Simulation summary

LiHgS [#139] by DFT-r2SCAN -> cell volume V 362.5 Å³, number of formula units Z 4
PbVO3Cl [Pnma] by DFT-HSE06 -> unit-cell volume 412.3 Å³, number of formula units Z 4
PdZnIn [#63] by DFT-r2SCAN -> unit cell volume 207.0 Å³, number of atoms in the cell 12
CsTaAs₂ [#122] by DFT-PBEsol -> conventional cell volume 595.7 Å³, number of atoms in the cell 16
HfIrAg [#63] by HISS -> conventional cell volume (Z = 4) 211.2 Å³
VO [I4/mmm] by MACE-MPA-0 (machine-learned potential) -> unit-cell volume (4 atoms) 44.15 Å³
Hg₂ZnTe₃ [#5] by PET-OMat-S (machine-learned potential) -> unit cell volume 381.2 Å³, number of atoms in the cell 12
Fe₂RuSi [#216] by DFT-r2SCAN -> volume of the unit cell 191.4 Å³, number of formula units Z 4
MgLaNi₂As₂ [#164] by DFT-PBEsol -> unit cell volume (6 atoms) 101.3 Å³
CoNiSbI [#156] by PET-OMat-S (machine-learned potential) -> conventional cell volume (4 atoms) 75.86 Å³
MgSc₂TiO [#123] by mBEEF -> cell volume 84.62 Å³, number of formula units Z 1
PbNbSe₂ [#194] by DFT-r2SCAN -> cell volume (8 atoms) 197.5 Å³
TaCo₆Ge₆ [#191] by DFT-r2SCAN -> conventional cell volume (13 atoms) 164.5 Å³
Ba₄CaZn [#123] by HISS -> cell volume V (Z = 1) 316.0 Å³, volume per atom 52.66 Å³
AuSn [#139] by PET-MAD-S 1.6 (machine-learned potential) -> cell volume 188.1 Å³, number of atoms in the cell 8
Ni₅Au [#65] by DFT-r2SCAN -> cell volume (Z = 2) 140.6 Å³, volume per atom 11.72 Å³
Pt₃Ni [#123] by MS-B86bl -> conventional cell volume (Z = 1) 55.75 Å³
AlPO₄ [#2] by DFT-r2SCAN -> cell volume 307.2 Å³, number of formula units Z 4, volume per atom 12.80 Å³
Pd₁₀CoNi [#139] by PET-OMat-S (machine-learned potential) -> volume of the conventional unit cell (24 atoms) 351.1 Å³
U₂O(PO₄)₂ [#64] by r2SCAN+U -> volume of the unit cell 821.6 Å³, number of formula units Z 4
LiCrS₂ [#141] by r2SCAN+rVV10 -> unit-cell volume 246.4 Å³, number of atoms in the cell 16, volume per atom 15.40 Å³
Cd2SeTe [P3m1] by RPBE -> volume of the conventional unit cell 138.2 Å³, number of atoms in the cell 4, volume per atom 34.56 Å³
BaSrSi [F-43m] by DFT-PBEsol -> conventional cell volume 462.6 Å³, number of formula units Z 4
B₂O₂S [#80] by DFT-r2SCAN -> unit cell volume 362.4 Å³, number of formula units Z 4